Calculated properties

crystal & symmetry & system & theory & remark & result \\
\hline
ordered Mg0.5Hg0.5Te & I-42d, #122 & - & r2SCAN+rVV10 & - & electron density-of-states effective mass 0.13 m_0; effective conduction band density of states (300 K) 1.2e+18 per cm³; gap to the next-higher conduction band 1.08 eV; valence-band hole effective mass 0.71 m_0; valence-band density-of-states effective mass 1.6 m_0; effective density of states for holes at T = 300 K 5.1e+19 per cm³ \\
inverse spinel cobalt orthotitanate & Imma, #74 & - & r2SCAN+U & - & effective hole mass parallel to a 1.0 m_0; hole effective mass along c 1.2 m_0; hole effective mass along b 1.2 m_0 \\
CaAl4 & I4/mmm, #139 & (103) face & r2SCAN & - & work function φ 4.20 eV \\
(GaxAl1−x)2O3 (x = 0.625) & R-3c, #167 & random solid solution & r2SCAN & - & formation energy from the elements -2.52 eV per atom \\
YRh4ZnIn2 & P4/mmm, #123 & (001) face, terminated by half a layer of Rh over YIn & r2SCAN & - & work function φ 3.77 eV \\
ZrPbTeSe6 & Cm, #8 & - & MACE-MPA-0 (machine-learned potential) & - & formation energy from the elements -0.49 eV per atom \\
NiAgPd2In2 & P3m1, #156 & -2% biaxial strain in the (11-20) plane & HSE06 & - & mean atomic volume 15.9 Å^3/atom \\
AgTaNbSb3 & I212121 & - & r2SCAN & - & calculated band-gap energy 0.00 eV \\
SrCuZn(PO4)2 & P-1, #2 & - & r2SCAN+U & - & zz component of the Sr electric-field-gradient tensor in its principal axis system -6.74 ×10²¹ V/m²; EFG asymmetry parameter η at the Sr site 0.80; Sr NQCC (absolute value) 49.7 MHz; highest zero-field quadrupole resonance frequency of the Sr nuclei 7.83 MHz; zz component of the Cu electric-field-gradient tensor in its principal axis system -18.0 ×10²¹ V/m²; EFG asymmetry parameter η at the Cu site 0.10 \\
ScHfCu2Sn2 & P3m1 & - & r2SCAN & - & product of resistivity and electron mean free path along the least favourable axis 25.7 ×10⁻¹⁶ Ω m² \\
Na2PbPuSe4 & P2/m & - & r2SCAN+rVV10 & - & energy above the convex hull 14 meV per atom; E_coh 3.79 eV per atom; density 6.34 g/cm3; heat of formation with spin-orbit effects included -1.284 eV per atom \\
TaPt & P4/nmm & -3% biaxial strain in the (100) plane & r2SCAN & - & mean atomic volume 16.4 Å^3/atom \\
Ge21As23Sb26Te30 glass & - & - & r2SCAN with HSE06's shift & a learned potential made the glass & refractive index (1550 nm) 5.128 \\
Ba2YMg2Bi4 & C2/m, #12 & - & r2SCAN+rVV10 & - & zz component of the Ba electric-field-gradient tensor in its principal axis system 0.93 ×10²¹ V/m²; EFG asymmetry parameter η at the Ba site 0.74; Ba NQCC (absolute value) 5.29 MHz; highest zero-field quadrupole resonance frequency of the Ba nuclei 2.87 MHz; zz component of the Y electric-field-gradient tensor in its principal axis system -2.34 ×10²¹ V/m²; EFG asymmetry parameter η at the Y site 0.69 \\
SrNi3 & R-3m & - & r2SCAN + SOC & - & magnetic polarization J (spin only) 0.15 T \\
C2/c LuNbO4(22-1) on Pmn21 Ag3AsS4(010) & - & - & r2SCAN+rVV10 & - & work of separation 0.745 J/m²; shortest film–substrate distance 2.32 Å; interface dipole potential -0.0985 eV \\
Ni3P & Pnma & - & r2SCAN & - & DOS(EF) 0.56 per eV per atom \\
Mg2ZnGa & P4/mmm, #123 & - & r2SCAN & - & product of resistivity and electron mean free path along the least favourable axis 8.64 ×10⁻¹⁶ Ω m² \\
Au2Ge2BiSb & Pm & - & HSEsol & doubtful: it relaxed to a cell whose proportions differ from the given one's by over 8% & lowest q = 0 optical phonon frequency ν_opt (minus sign if imaginary) 41.31 cm^-1 \\
Ta5GaSn2 & I4/mcm & - & r2SCAN & - & Sn 5s orbital occupancy per atom 1.2; tin 5s band centre (filled states only, Fermi level at zero) -8.76 eV; Sn 5p orbital occupancy per atom 2.9; tin 5p band centre (filled states only, Fermi level at zero) -3.79 eV \\
lithium guanidinate & P2_1/c, #14 & - & r2SCAN+rVV10 shifted to the HSE06 gap & - & RI at 589 nm (vibration direction 16° from a) 1.67; real part of the refractive index for E ∥ b at 589 nm 1.70; index of refraction at 589 nm for light polarized 29° from the c-axis 1.79 \\
NiV3S6 & P-1, #2 & - & HSE06 & - & conduction-band effective mass 1.00 m_0 \\
trigonal yttrium oxysulphide & - & (0001) face, terminated by O over Y & r2SCAN & - & γ_surf 1.07 J/m² \\
CuMgCr4Se8 & F-43m, #216 & - & r2SCAN & - & net magnetic moment μ 0.80 μB per atom \\
Ti3Zn3N & Fd-3m, #227 & In incorporated on the Zn sublattice (6-fold site), 1 in 12 & r2SCAN & - & a-axis length 11.48 Å; average bond length at the dopant site (6 nearest neighbors) 2.596 Å; change in cell volume per atom 2.149 % \\
Cs2SrCaBi2 & P-4m2 & - & r2SCAN+rVV10 shifted to the HSE06 gap & - & calculated onset–gap separation (E_onset − E_gap) 0.28 eV; photon energy at which the direct absorption coefficient reaches 10 μm⁻¹ 2.27 eV; direct-transition absorption coefficient α(589 nm) 3.8 per μm; ideal solar conversion efficiency of a 0.5 micron thick PV cell without phonon-assisted absorption 21.4 % \\
Ba3Ga4O9 & P-1, #2 & - & r2SCAN & - & G 27 GPa; Young's modulus of elasticity 72 GPa \\
Y4Ga2Te & I-42d & - & r2SCAN & metallic, and in good metals electrons carry most of the heat & B/G ratio 1.72; longitudinal sound velocity vL 4.38 km s⁻¹; vt 2.50 km s⁻¹; Debye velocity 2.78 km s⁻¹; Debye temperature 278 K; minimum phonon thermal conductivity 0.59 W/(m K) \\
Mn4Ni5Si3 & Amm2, #38 & - & r2SCAN & - & Ni–Si nearest-neighbor distance 2.25 Å; Mn–Ni nearest-neighbor distance 2.65 Å; Mn–Si nearest-neighbor distance 2.67 Å \\
FePt2 & I4/mmm, #139 & - & r2SCAN & - & formation energy from the elements -0.31 eV per atom \\
Zr6Zn23Si & Fm-3m & - & r2SCAN & - & unscreened intraband plasma energy 2.07 eV; energy of the lowest-lying plasmon 14.83 eV; solar absorptance αs (opaque) 43 %; daylight transmittance of a 10 nm film 20 %; average interband contribution to Im(ε) in the 800–2500 nm range 45 \\
Bi4(BO3)4(O2) & P-1 & - & r2SCAN & - & mh* (12° from b) 0.89 m_0; effective mass of holes at 16° to the ab-plane normal 2.8 m_0; hole effective mass at 13 degrees from the direction perpendicular to the bc plane 3.9 m_0 \\